First-principles data

Crystal; Space group; Case; Theory; Remark; Result; lab value
MgAs2F12; P-1; holes; HSE06 with spin–orbit coupling; The holes are so heavy that they may hop rather than move in bands, which the calculation assumes; "S at carrier concentration 1e+18 cm⁻³ and T = 900 K 946 μV/K; S at carrier concentration 1e+19 cm⁻³ and T = 900 K 748 μV/K; S at carrier concentration 1e+20 cm⁻³ and T = 900 K 550 μV/K; S at carrier concentration 1e+21 cm⁻³ and T = 900 K 351 μV/K"; -
In3ZnAg3; P63/mmc; (0001) surface plane, 11.1 Å film; PET-OMAD-S (machine-learned potential); -; surface energy σ 0.80 J/m^2; -
ZnCeAsO; P4/nmm; -; r2SCAN meta-GGA; -; total magnetic moment per atom 0.25 μB/atom; -
ZrGeSi; Cmcm; -; r2SCAN meta-GGA; -; total magnetic moment per atom 0.00 μB/atom; -
Eu3Bi2S4F4; I4/mmm; -; r2SCAN+rVV10; -; "zz component of the Bi electric-field-gradient tensor in its principal axis system -5.93 ×10²¹ V/m²; EFG asymmetry parameter η at the Bi site 0.00; size of the Bi NMR quadrupolar coupling C_Q 60.5 MHz; highest pure quadrupole resonance frequency of bismuth 10.1 MHz; zz component of the F electric-field-gradient tensor in its principal axis system 0.89 ×10²¹ V/m²; EFG asymmetry parameter η at the F site 0.60"; -
CdCa3O4; Pmmn; (100) surface plane; r2SCAN meta-GGA; -; surface energy σ 0.68 J/m^2; -
SrBiO5As; P-1; at 600 K; r2SCAN meta-GGA; -; "κ_L 1.6 W/(m K); lattice thermal conductivity κ_pure of isotopically pure material 1.6 W/(m K); κ_ph with boundary scattering for 100 nm grains 1.4 W/(m K); thermal diffusivity α (lattice only) 0.67 mm²/s; C_V 2.43 MJ/(m³ K); specific-heat-weighted anharmonic phonon linewidth in percent of frequency 6.2"; -
GaPd2YSi; P4/nmm; -; r2SCAN meta-GGA; -; "closest Pd–Si contact distance 2.34 angstrom; closest Pd–Ga contact distance 2.54 angstrom; closest Y–Pd contact distance 3.13 angstrom"; -
WBaO4-II; -; -; r2SCAN+rVV10; -; "calculated density 7.35 g/cc; energy above the convex hull of competing phases 14 meV/atom; E_coh 6.56 eV atom⁻¹"; WBaO4 (tetragonal, I41/a): density = 6.4 g/cm³
SnAl2SrBa2Se9; P-3m1; -; HSE06 hybrid DFT; -; theoretical band gap E_g 0.00 eV; -
BaV2O8Se; Pnma; -; LAK; -; formation energy -2.37 eV atom⁻¹; -
Zn4AgPt3Ca2; P-4m2; -; r2SCAN meta-GGA; -; bulk modulus 97 GPa; -
C6H5BrN2; P21/c; -; r2SCAN+rVV10; -; calculated density 1.87 g/cc; -
monoclinic HfO2; P21/c; Ba on Hf's site next to N on O's site; HSE06 hybrid DFT; -; "association energy (Ba_{Hf}^{2-} + N_{O}^{+} → (Ba_{Hf}–N_{O})^{-}, positive if bound) 2.09 eV; association energy (Ba_{Hf}^{2-} + N_{O}^{-} → (Ba_{Hf}–N_{O})^{3-}, positive if bound) -0.87 eV"; -
hexagonal HgO; -; holes; HSE06 with spin–orbit coupling; -; "S at carrier concentration 1e+18 cm⁻³ and T = 900 K 819 μV/K; S at carrier concentration 1e+19 cm⁻³ and T = 900 K 621 μV/K; S at carrier concentration 1e+20 cm⁻³ and T = 900 K 423 μV/K; S at carrier concentration 1e+21 cm⁻³ and T = 900 K 227 μV/K"; -
ordered ZnSn0.5Si0.5N2; I-4; -; r2SCAN meta-GGA; -; static ε_r 10.6; -